DFT results

| Compound | Symmetry | System | Theory | Remark | Result |
|---|---|---|---|---|---|
| Ba4Ta2O9 | P63/m | La_{Ba} defect, Wyckoff position 2b at (0, 0, 0) | r2SCAN with HSE06 band edges | further charges may be stable | emission width at 300 K (hole capture at charge 0) 0.68 eV |
| Ba5In2Ge | I4/mcm | - | DFT-r2SCAN | - | magnetic moment 0.21 μB/atom |
| TaNiS5 | Cmcm | - | r2SCAN+rVV10 | - | states at the Fermi level 0.21 per eV per atom |
| Cu2HgO4 | I41/a | - | DFT-r2SCAN | - | quadrupole coupling size (O) 6.54 MHz; highest NQR line (O) 1.89 MHz |
| Co(SO4)2 | C2/m | - | r2SCAN+U+rVV10 | - | elastic constant (C11) 18.7 GPa; elastic constant (C12) 15.1 GPa; elastic constant (C13) 6.7 GPa; elastic constant (C22) 19.3 GPa; elastic constant (C23) 11.1 GPa; elastic constant (C33) 166 GPa |
| Y6InS4 | Cmcm | - | DFT-r2SCAN | - | field gradient Vzz (In) 6.80 ×10²¹ V/m²; field gradient's asymmetry (In) 0.33; quadrupole coupling size (In) 127 MHz; highest NQR line (In) 21.0 MHz |
| Ga8As7P | F-43m | interstitial As | r2SCAN with HSE06 band edges | - | transition level above valence band (0/-1) 0.93 eV; transition level below conduction band (0/-1) 0.56 eV |
| Rb2ZnPu3O12 | P-1 | - | r2SCAN+U | - | other spins edge below the valence band top 0.37 eV; other spins edge above the conduction band bottom 0.13 eV |